Crystal; Symmetry; Functional; Result
CaLa2Te3; P-3m1; rMS-RPBEl; cell volume (Z = 1) 203.8 Å³
Cd₄SSe₃; Cm, monoclinic; PET-MAD-S 1.6 (machine-learned potential); "unit cell volume 446.8 Å³; number of formula units Z 2; volume per atom 27.93 Å³"
Co₃La₂; P3̄m1, trigonal; GGA-PBE; conventional cell volume (5 atoms) 117.0 Å³
Ga₅InSb₃As₃; Pmm2, orthorhombic; MS1; unit-cell volume (Z = 1) 323.3 Å³
Pb₅S₂Se₂Te; R3m, rhombohedral; LDA; "unit cell volume (hexagonal axes) 807.7 Å³; number of atoms in the cell 30"
TaNb4C4; C2/m; r²SCAN; "cell volume V 221.4 Å³; number of atoms in the cell 18; volume per atom 12.30 Å³"
Sn₂Se₃Te; Pmn2₁, orthorhombic; r²SCAN+D3(BJ); "unit-cell volume 334.1 Å³; number of atoms in the cell 12"
SnZrSrBaO₆; F4̄3m, cubic; PBE0; "unit-cell volume 561.2 Å³; number of formula units Z 4"
Hf7Ir3; P63mc; r²SCAN; "cell volume 411.4 Å³; number of formula units Z 2"
β-CuCNS; R3m, rhombohedral; r²SCAN; "unit cell volume (hexagonal axes, Z = 3) 203.4 Å³; volume per atom 16.95 Å³"
AlAuMo; I4mm, tetragonal; PET-OMAD-S (machine-learned potential); "volume of the conventional unit cell 92.63 Å³; number of formula units Z 2"
PbRbIBr₂; P4/mbm, tetragonal; r²SCAN+rVV10; unit cell volume (Z = 2) 403.0 Å³
SrCoSb; P63/mmc; GGA-PBEsol; "unit-cell volume 145.7 Å³; number of atoms in the cell 6"
MoTi₈C₆Sb₂; Cm, monoclinic; r²SCAN; "conventional cell volume (34 atoms) 460.4 Å³; volume per atom 13.54 Å³"
Ta2O5; Cmmm; LDA; "volume of the unit cell 190.5 Å³; number of formula units Z 2"
antiperovskite Sr₃NSb; -; GGA-PBEsol; "volume of the unit cell (5 atoms) 136.0 Å³; volume per atom 27.19 Å³"
Al₂Cu₂SeSTe₂; C2, monoclinic; MACE-MPA-0+D3(BJ) (machine-learned potential); "volume of the unit cell 371.6 Å³; number of atoms in the cell 16"
CaMgLa4S6; P2/m; GGA-PBEsol; "unit-cell volume 276.7 Å³; number of atoms in the cell 12; volume per atom 23.06 Å³"
Hf₃Se₄; P1̄, triclinic; r²SCAN; "conventional cell volume (7 atoms) 152.7 Å³; volume per atom 21.82 Å³"
Heusler Co2NbAl; Fm-3m; LDA; "unit-cell volume 198.9 Å³; number of formula units Z 4"
VMnSc₂O₆; R3, rhombohedral; r²SCAN+rVV10; "volume of the conventional unit cell (hexagonal axes) 324.4 Å³; number of formula units Z 3"
IrCeSi; I4₁md, tetragonal; r²SCAN; conventional cell volume (Z = 4) 243.2 Å³
In₆TeSe₂S₃; Cm, monoclinic; PBE+D3(BJ); "cell volume 691.3 Å³; number of atoms in the cell 24"
IrKS₂; P3̄m1, trigonal; HSE; "volume of the unit cell 80.91 Å³; number of formula units Z 1; volume per atom 20.23 Å³"
ZnHgRbF₆; C2/m, monoclinic; r²SCAN; volume of the unit cell (36 atoms) 618.8 Å³
L12 Ni₃Ge; -; PET-OMat-S (machine-learned potential); volume of the conventional unit cell (4 atoms) 45.43 Å³
Cu₂Pt₃Fe₂; C2/m, monoclinic; r²SCAN; "volume of the unit cell 189.3 Å³; number of formula units Z 2"
B1 HfC; -; GGA-PBEsol; "unit-cell volume (Z = 4) 97.94 Å³; volume per atom 12.24 Å³"
BaFrSb; Pnma, orthorhombic; r²SCAN+rVV10; "cell volume 577.4 Å³; number of formula units Z 4; volume per atom 48.12 Å³"
SrMg3Cd2; P6/mmm; OFR2; "volume of the unit cell 152.1 Å³; number of atoms in the cell 6"
ZnKAs; P6₃/mmc, hexagonal; HSEsol; "conventional cell volume 154.7 Å³; number of formula units Z 2"
VHfPb₂O₆; P4mm, tetragonal; PBE+U; "volume of the conventional unit cell 139.1 Å³; number of formula units Z 1"